1. Ba1 In3 Sn2 Y4 in P4/mmm: PBE net magnetic moment μ 0.0 Bohr magnetons per atom